Calculated properties

Compound  Symmetry  Method  Remark  Result
Hg4ZnS2Te3  R3m  PBE0  -  conventional cell volume (hexagonal axes) 903.1 Å³; number of formula units Z 3
SiO2 (silicon dioxide)  C2/c  r2SCAN meta-GGA  -  conventional cell volume 346.6 Å³; number of formula units Z 8; volume per atom 14.44 Å³
RuNiSi  P4/nmm  r2SCAN meta-GGA  -  conventional cell volume (6 atoms) 73.38 Å³
PtGeS  P2_13  r2SCAN meta-GGA  -  conventional cell volume 205.5 Å³; number of atoms in the cell 12
MgMn2O4 (magnesium manganite)  I4_1/a  SevenNet-0 (machine-learned potential)  not the ground state  conventional cell volume 315.3 Å³; number of formula units Z 4
CaMg3  Fm-3m  DFT (PBEsol)  -  conventional cell volume (Z = 4) 407.6 Å³
CsHSe  Ama2  DFT-LDA  -  conventional cell volume (Z = 4) 344.9 Å³
Cu3K2CsAs2  R-3m  B3LYP  -  conventional cell volume (hexagonal axes) 682.8 Å³; number of atoms in the cell 24; volume per atom 28.45 Å³
WV4TiSi2  P-4m2  r2SCAN meta-GGA  -  conventional cell volume (8 atoms) 108.6 Å³
PbSnMgTe3  C2  DFT (PBEsol)  -  conventional cell volume 364.0 Å³; number of formula units Z 2; volume per atom 30.33 Å³
ordered Sn0.1Si0.4Ge0.5  I-4m2  DFT (PBEsol)  -  conventional cell volume (20 atoms) 461.5 Å³
CuBa2S3  P-6  DFT (PBE)  -  conventional cell volume 213.1 Å³; number of formula units Z 1; volume per atom 35.51 Å³